Computed values

With DFT (r2SCAN), we obtain for SrAgIn₆ intermetallic [P4/mmm, #123] an elastic constant (C11) of 57.4 GPa, an elastic constant (C12) of 38.9 GPa, an elastic constant (C13) of 36.6 GPa, an elastic constant (C33) of 75.8 GPa, an elastic constant (C44) of 15.0 GPa and an elastic constant (C66) of 13.0 GPa.
With r2SCAN+rVV10, we obtain for C₁₆H₄₀Br₆Mg₄O₅ [I-4, #82] an elastic constant (C11) of 15.6 GPa, an elastic constant (C12) of 6.3 GPa, an elastic constant (C13) of 7.5 GPa, an elastic constant (C33) of 16.0 GPa, an elastic constant (C44) of 5.9 GPa and an elastic constant (C66) of 7.0 GPa.